When HfCo4Ge3 (I4/mmm) is calculated with PBEsol, the energy of formation is -0.31 eV/atom.

We ran r2SCAN on the lanthanum palladium phosphide La2Pd6P3 (P-62m) and found that its states at the Fermi level is 0.37 per eV per atom.

When the nickel scandium nitride NiSc4N3 (P4/mmm) is calculated with r2SCAN, the phonon-limited resistivity at 300 K along the best direction is 11.71 μΩ cm.

We ran r²SCAN+U+rVV10 on CdMnH2F8 (C2/m) and found that its field gradient Vzz (Cd) is -10.3 ×10²¹ V/m², its field gradient's asymmetry (Cd) is 0.11, its field gradient Vzz (Mn) is -2.38 ×10²¹ V/m², its field gradient's asymmetry (Mn) is 0.35, its quadrupole coupling size (Mn) is 19.0 MHz and its highest NQR line (Mn) is 5.57 MHz.

When the titanium nickel germanide Ti2NiGe2 (C2/m) is calculated with r2SCAN, the magnetisation is 0.022 T and the spin polarisation at Fermi level is 17 %.

When the palladium vanadium sulfide Pd3VS4 (P-43m) is calculated with r2SCAN (remark: elastically unstable), the density is 4.57 g/cm³.

We ran r²SCAN+rVV10 on P3N3Cl3F3 (Cmc21) and found that its bulk over shear modulus is 1.59, its longitudinal sound speed is 3.01 km/s, its transverse sound speed is 1.76 km/s, its mean sound speed is 1.95 km/s, its Debye temperature is 222 K and its minimum lattice thermal conductivity is 0.53 W/(m K).

We ran r2SCAN on the hafnium nickel rhodium boride Hf2Ni2Rh4B (I4/mmm) and found that its mean interband ε2 from 800 to 2500 nm is 22.

We ran r2SCAN on Zr5FePt2 intermetallic (Pbam) and found that its states at the Fermi level per eV per atom of its element (Zr 4d) is 1.10, its states at the Fermi level per eV per atom of its element (Fe 3d) is 0.29 and its states at the Fermi level per eV per atom of its element (Pt 5d) is 0.23.

When germanium(II) sulfide (Pmma) is calculated with r²SCAN+rVV10 (remark: has imaginary modes; may be too low, without LO-TO splitting), the highest phonon frequency is 429 cm-1.

We ran r2SCAN on Ta4IrC2 (Cmcm) and found that its nearest neighbours (Ta–C) is 2.19 Å and its nearest neighbours (Ta–Ir) is 2.60 Å.

We ran r2SCAN on Hf2IrCu intermetallic (P4/mmm) and found that its colour CIELAB (L*) is 77, its colour CIELAB (a*) is -2, its colour CIELAB (b*) is 11 and its colour CIELAB (C*) is 12.

When InNbTeO5(TeO3) (Pca21) (absolute temperature 600 K) is calculated with r2SCAN, the frequency below which heat is carried (50%) is 64 cm-1 and the frequency below which heat is carried (90%) is 532 cm-1.

We ran M06-SX on the strontium cadmium hydride Sr2CdH6 (P-3m1) and found that its mean electron mass is 0.34 m_e.

We ran r2SCAN on melilite-type Pr2Be2GeO7 (remark: signs depend on the cell's orientation) and found that its piezoelectric strain coefficient (d14) is 2.6 pC/N and its piezoelectric strain coefficient (d36) is 2.6 pC/N.

We ran r2SCAN on CaYAu4Zn2 intermetallic (P4/mmm) and found that its electrons per atom (filled shells, Y 4d) is 2.5, its band centre from the Fermi level (filled shells, Y 4d) is -3.07 eV, its electrons per atom (filled shells, Au 5d) is 9.7, its band centre from the Fermi level (filled shells, Au 5d) is -4.75 eV, its electrons per atom (filled shells, Zn 3d) is 10 and its band centre from the Fermi level (filled shells, Zn 3d) is -7.45 eV.

We ran r2SCAN on orthorhombic perovskite lanthanum vanadium trioxide and found that its density is 6.56 g/cm³, its energy above competing phases is -55 meV/atom and its cohesive energy is 6.72 eV/atom.

When the strontium aluminum oxide Sr2AlO4 (I4/mmm) is calculated with r2SCAN (remark: with most of the surface rearranged), the elongation of the equilibrium shape is 1, the flatness of the equilibrium shape is 1.28, the share of the equilibrium shape on its main form of face is 35 %, the mean surface energy of the equilibrium shape is 0.878 J/m², the formation energy of a 5 nm particle is -2.821 eV per atom and the sphericity of the equilibrium shape is 0.91.

We ran r²SCAN with spin–orbit coupling on the yttrium iron cobalt boride YFe3CoB (P6/mmm) and found that its orbital moments (spins along c, Co) is 0.101 μB and its orbital moments (spins along a, Co) is 0.069 μB.

When BaAm(PO4)2 (C2/c) is calculated with r2SCAN, the sizes of spin moments (with spin-orbit coupling, Am) is 4.57 μB and the net spin moment (with spin-orbit coupling) is 4.83 μB per formula unit.

We ran HSE06 on Al substituting for Mg in magnesium zinc selenide MgZn3Se4 (I-42m) and found that its transition level above valence band (+1/0) is 2.65 eV and its transition level below conduction band (+1/0) is 0.03 eV.

When InGaN2 (I-42d) (at 300 K) is calculated with r2SCAN, the lattice thermal conductivity (a) is 64 W/(m K), the lattice thermal conductivity (b) is 64 W/(m K) and the lattice thermal conductivity (c) is 61 W/(m K).

When TaF4 (I4/mmm) (-1% biaxial strain in the (001) plane) is calculated with rVV10, the volume is 13.0 Å³/atom.

When CsSrBO3 (P213) (temperature: 300) is calculated with Boltzmann equation in PET-MAD, on a structure that the potential relaxed and DFT didn't, the mean width of the phonons, as a share of their frequency, at 300 K by the Boltzmann equation in a learned potential is 16.54 %.